Simulation summary

* SnPtCa2O6 [P21/c], Er(Ca): r2SCAN with HSE06 band edges (remark: further charges may be stable) emission bandwidth at 300 K for hole capture by a center of charge 0 0.58 eV